Calculations on rock-salt barium selenide (under biaxial strain of -1.5% in the (001) plane) with PBEsol yield a calculated direct gap Eg,dir of 1.915 eV. In experiments on unstrained BaSe (NaCl structure, Fm-3m), the smallest direct gap is 3.66 eV (2 K, at X). Calculations on YScGaN3 (No. 156) (same cell size and shape as YScInN3) with PBEsol yield a calculated direct gap Eg,dir of 1.838 eV.